Compound  Space group  Case  Functional  Result
C₈H₁₁N₅O₄  P1̄  -  r2SCAN+rVV10  energy spacing of the two uppermost valence bands 0.00 eV
D022 TaPd₃  I4/mmm  +3% equibiaxial strain in (001)  DFT-PBEsol  softest optical mode frequency at q = 0 (negative if unstable) 114.1 cm^-1